DFT results

Mg3Pt2In [P4/mmm] | MACE-MPA-0 (machine-learned potential) | unit cell volume 109.3 Å³ | number of atoms in the cell 6
LuTaO4 [P2/c] | hybrid DFT (HSE06) | unit cell volume (Z = 2) 148.4 Å³
Pb2Se11 [P1] | r²SCAN+rVV10 | unit cell volume (13 atoms) 374.9 Å³ | volume per atom 28.84 Å³
LiSe2 [P2_1/c] | WC | unit cell volume 276.4 Å³ | number of atoms in the cell 12
CsNaThCl6 [P-31c] | r²SCAN+rVV10 | unit cell volume (Z = 2) 655.6 Å³
TiMoGe2 [P4mm] | DFT (PBEsol) | unit cell volume 60.80 Å³ | number of formula units Z 1 | volume per atom 15.20 Å³
SnNbO3 [C2/c] | r²SCAN+rVV10 | unit cell volume 579.6 Å³ | number of formula units Z 8
V2Ni4Al3Ga3 [I4/mmm] | r²SCAN+rVV10 | unit cell volume (24 atoms) 297.7 Å³ | volume per atom 12.41 Å³